K₃LaPr₂Te₆ [C2/m] was studied in r²SCAN+rVV10 (remark: 4f levels left out), where its E above hull equals 0.0 meV/atom, its density ρ equals 4.78 g/cm3 and its E_form (SOC) equals -1.685 eV atom⁻¹.
NiPd₂Ta [P4/mmm] (-3.6% biaxial strain in the (001) plane) was studied in hybrid DFT (HSE06), where its average volume per atom equals 13.8 Å3/atom.
Within DFT (r2SCAN), CuGaS₂ [Pmn2₁] is found to have a bulk-to-shear modulus ratio of 2.23, a longitudinal speed of sound of 5.35 km s⁻¹, a speed of sound (transverse waves) of 2.83 km s⁻¹, an average acoustic velocity of 3.17 km s⁻¹, a Debye temp. of 355 K and a minimal lattice thermal conductivity (k_min) of 0.87 W/m·K. In experiments on CuGaS2 (I-42d), the Debye temperature is 356 K (limit T to 0 K).
RhRu [Pmma] was studied in BEEF-vdW, where its average volume per atom equals 14.1 Å3/atom.
Cd₂F₅Na [Cmcm] was studied in DFT (r2SCAN), where its effective hole mass along the crystallographic c axis equals 1.6 m_e, its m*h,a equals 7.3 m_e and its hole eff. mass (b direction) equals 21 m_e.
AgF₄Li [C2/c] was studied in DFT (r2SCAN), where its me* equals 4.30 m_e.
Ba3Ti2VO8 [P-3m1] was studied in r²SCAN+U, where its hole effective mass in the ab plane equals 5.8 m_e.
Within r²SCAN+D3(BJ), SSe₇Ti₂V₂ [P3m1] (on the lattice of Ti2Mo2SSe7) (remark: doubtful: the average over energy may be far from the value at the Fermi level itself, and can even change the other way) is found to have a density of states N(E) averaged over approximately EF ± 0.4 eV of 0.285 states/eV per atom.